{"compound": "AlGaAs₂ (001) [zincblende (100)]/NdN (100)", "method": "r2SCAN+rVV10 with HSE06 band edges", "remark": "4f levels left out", "electron barrier from NdN into AlGaAs₂ [eV]": 1.67}
{"compound": "cubic C (111)/Si (111)", "method": "r2SCAN+rVV10 with HSE06 band edges", "electron barrier from Si into C [eV]": 3.25, "observed": "C on Si: Schottky barrier for electrons = 0.55 eV (lightly doped n-type, diode saturation current)"}
{"compound": "cubic CdSe (100)/InP (100), lattice match 2", "method": "HSE", "remark": "this method missed its lab check", "electron barrier from InP into CdSe [eV]": -0.16}
{"compound": "CdZnTe₂ (001) [zincblende (100)]/rhombohedral GeTe (112̄0)", "method": "r2SCAN+rVV10 with HSE06 band edges", "electron barrier from GeTe into CdZnTe₂ [eV]": 0.70}